Formula  Space group  System  Theory  Remark  Result  experiment
cubic Ce6Mg23Sn  Fm-3m  -  r²SCAN  -  λ_dip (reflectance) 610 nm; dip reflectivity R_dip 59 %  -
trigonal CdAlIO6  P-31c  -  r²SCAN  -  average electron effective mass 0.39 m_e  -
monoclinic PdGeSe  P2_1/c  -  HSE06  -  calculated energy gap 0.0 eV  -
cubic Cu4AuBi  F-43m  -  r²SCAN  -  DOS at EF 0.24 per eV per atom  -
triclinic GaMo3N5  P1  -  r²SCAN  -  density 7.62 g/cm3; energy relative to the most stable decomposition products 82 meV per atom; cohesive energy Ec 5.35 eV per atom; density of states at the Fermi level 0.08 per eV per atom  -
LiTa3C2S2  R-3m  -  r²SCAN  -  magnetic moment per atom 0.0 Bohr magnetons per atom  -
tetragonal MgZnSe2  P-4m2  Li(Mg) defect, under the most favorable growth conditions for the defect  r²SCAN+rVV10 with HSE06 band edges  -  formation energy for EF in the middle of the band gap 0.13 eV  -
monoclinic Sm4Fe3B6  C2/m  -  r²SCAN  -  Sm 5d projected DOS at the Fermi level (states/eV per Sm atom) 0.30; Fe 3d projected DOS at the Fermi level (states/eV per Fe atom) 0.51; B 2p projected DOS at the Fermi level (states/eV per B atom) 0.073  -
trigonal CaMg2Bi2  P-3m1  Ca(i) defect, under the most favorable growth conditions for the defect  r²SCAN+rVV10 with HSE06 band edges  further charges may be stable  formation energy (charge +2, Fermi level at VBM) 0.14 eV; formation energy (charge +1, Fermi level at VBM) 1.24 eV; formation energy (charge 0, Fermi level at VBM) 2.35 eV  -
Pm-3m SrTiO3(100) on P-3m1 La2O3(0001)  -  -  r²SCAN+rVV10  -  interface separation energy 1.52 J m⁻²; minimum interfacial distance 1.86 Å; potential step due to the interface dipole 0.488 eV  -
YB4  P4/mbm  -  vdW-DF2  -  formation enthalpy -0.6 eV per atom  formation enthalpy = -261.7 kJ/mol (UB4 type, 298 K, reaction calorimetry with Pt)
orthorhombic SrCu2Zn3  Cmcm  -  r²SCAN  -  DOS at EF 0.38 per eV per atom  -
triclinic C13H16N4O2  P-1  -  HSE06  -  calculated energy gap 3.6 eV  -
trigonal HfSn4S4Se6  P3m1  -  rev-vdW-DF2  -  mean atomic volume 25 Å³ per atom  -
hexagonal Y8Ru  P-62m  -  r²SCAN  -  Y 4d electron count per atom (filled states) 2.0; mean energy of the filled yttrium 4d states measured from the Fermi level -1.11 eV; Ru 4d electron count per atom (filled states) 7.6; mean energy of the filled ruthenium 4d states measured from the Fermi level -1.86 eV  -
orthorhombic UIrSi2  Immm  -  r²SCAN  doubtful; without LO-TO splitting  highest optical phonon frequency at Γ 446 cm⁻¹  -